Calculated properties

C8H14N4S [P-1] | r2SCAN+rVV10 | sulfur electric field gradient (Vzz) 22.6 ×10²¹ V/m² | S quadrupolar asymmetry parameter ηQ 0.35 | S quadrupolar coupling magnitude 38.0 MHz | highest pure quadrupole resonance frequency of sulfur 19.4 MHz
LaOTeS2 [P4/nmm] | DFT (r2SCAN) | ε2 at 0.5 eV excluding the intraband (Drude) term 17 | ε2 at 0.75 eV excluding the intraband (Drude) term 4.0 | ε2 at 1 eV excluding the intraband (Drude) term 1.4 | ε2 at 1.25 eV excluding the intraband (Drude) term 0.63 | ε2 at 1.5 eV excluding the intraband (Drude) term 0.61 | ε2 at 2 eV excluding the intraband (Drude) term 2.0
Ag2 F6 V1 [P21/c] | r2SCAN+U | electron band mass 19.00 m0
Ge1 O7 Sr3 Ti1 [I4mm], in the Sr3TiSnO7 lattice | DFT (r2SCAN) | electron band mass 0.70 m0
NaB3O5 (sodium triborate) [P21/c] | optB88-vdW | calculated energy band gap 5.28 eV
Li2CuW2O8 [P-1] | DFT (r2SCAN) | Li RMS displacement per axis at 0 K 0.085 angstrom | Cu RMS displacement per axis at 0 K 0.043 angstrom | W RMS displacement per axis at 0 K 0.028 angstrom | O RMS displacement per axis at 0 K 0.055 angstrom
Cl1 La4 P2 Se1 [P2/m] | r2SCAN+rVV10 | ħω_p (intraband, unscreened) 3.49 eV | lowest principal unscreened plasma frequency 2.74 eV | energy of the lowest plasmon mode 1.88 eV | width Δ(ħω) of the transparency band above the plasmon 0.00 eV | opaque-surface solar absorptance α_sol 52 % | T_vis of a 10 nm film 81 %
Sb1 Ti6 Zn1 [Pm-3], (210) surface | DFT-PBEsol | surface energy per unit area 1.94 J m⁻²
defect chalcopyrite cadmium gallium selenide [I-4], temperature: 600 K | r2SCAN+rVV10 | lattice thermal conductivity along the a axis within a single 100 nm grain 1.4 W/(m·K) | lattice thermal conductivity κL of an individual 100 nm crystallite along the b axis 1.4 W/(m·K) | grain-interior phonon thermal conductivity parallel to c at 100 nm grain size 1.6 W/(m·K)
Al1 Cr4 Se8 [F-43m], temperature: 300 K | DFT (r2SCAN) | frequency ω at which the normalized cumulative κL of 100 nm grains reaches 50% 52 cm⁻¹ | frequency ω at which the normalized cumulative κL of 100 nm grains reaches 90% 118 cm⁻¹
LaBiOS2 [P4/nmm] | r2SCAN and r2SCAN+rVV10 (remark: has imaginary modes) | high-frequency dielectric constant ε∞ 11.7 | refractive index (RI) 3.42 | optical anisotropy Δn 1.157 | sub-bandgap reflectance 0.299 | clamped-ion polarisability 21.2 Å³ per formula unit | highest longitudinal-optic (LO) polar mode frequency 549 cm⁻¹
As1 Hg1 In1 Se1 [R3m], Se_As, at the chemical potential limit most favorable to the defect | r2SCAN+rVV10 with HSE06 band edges (remark: Its formation energy is below zero at every Fermi level, so either the crystal takes up this defect in bulk, or a competing phase that would limit it isn't listed) | defect formation enthalpy with the Fermi energy at midgap -0.26 eV
Fm-3m Cu(111) on P-4m2 Ga2AsP(100) [zincblende (110)], fit 3 | r2SCAN+rVV10 | shortest nearest-neighbor distance across the interface 2.24 angstrom | dipole-induced potential shift at the interface 0.0920 eV
Sb1 Sn1 Sr1 [P4/nmm], 121Sb Mössbauer spectrum | r2SCAN+rVV10 | isomer shift (IS) at the Sb site relative to InSb 0.53 mm/s | nuclear quadrupole coupling constant of antimony -11.41 mm/s | antimony electric field gradient (Vzz) 26.0 ×10²¹ V/m² | Sb quadrupolar asymmetry parameter ηQ 0.00
La12Ni6In [Im-3] | DFT (r2SCAN) | atomic volume 28.1 Å³/atom
Ca1 Mn4 O8 [C2/m] | r2SCAN+U | calcium electric field gradient (Vzz) -5.05 ×10²¹ V/m² | Ca quadrupolar asymmetry parameter ηQ 0.30 | Ca quadrupolar coupling magnitude 4.98 MHz | highest pure quadrupole resonance frequency of calcium 1.06 MHz
HfGe [Fm-3m] | DFT (r2SCAN) | Hf 5d projected DOS at the Fermi level (states/eV per Hf atom) 0.20 | Ge 4s projected DOS at the Fermi level (states/eV per Ge atom) 0.002 | Ge 4p projected DOS at the Fermi level (states/eV per Ge atom) 0.20
F13 Hf2 Na5 [C2/m], V_F, Wyckoff position 8j (0.13, 0.27, 0.93), chemical potential limit giving the lowest defect formation energy | r2SCAN with HSE06 band edges (remark: further charges may be stable) | defect formation enthalpy with the Fermi energy at midgap -1.57 eV
Na3Sc2TiS6 [C2/m] | hybrid DFT (HSE06) | size of the largest magnetic moment inside any titanium atomic sphere 0.81 Bohr magnetons
Cu2 Mg1 Pd5 [I4/mmm] | DFT (r2SCAN) | mean imaginary dielectric constant ε₂ due to interband transitions at wavelengths of 800 to 2500 nm 29
S7 Se1 Sn2 Zr2 [P3m1] | HSE03 | calculated direct gap Eg,dir 1.694 eV | median optical transition energy E_med 5.482 eV
Sr5Au2Ge2 [Cmce] | DFT (r2SCAN) | shortest Ge–Ge distance 2.64 angstrom | minimum Sr–Au interatomic distance 3.23 angstrom | minimum Sr–Ge interatomic distance 3.30 angstrom
Ca1 Mo2 O4 [Pnma] | r2SCAN+U | E_form -2.39 eV per atom
Cd2 Mg2 Se1 Te3 [C2] | r2SCAN+rVV10 and r2SCAN | effective e33 along the optimum direction 0.17 C/m² | largest longitudinal piezoelectric modulus d 4.4 pC/N | maximum shear piezoelectric charge constant 7.9 pC/N | magnitude of the hydrostatic piezoelectric coefficient dh 0.4 pC/N | highest longitudinal piezoelectric coefficient g 57.0 mV m/N | largest electromechanical coupling k_t² 0.5 %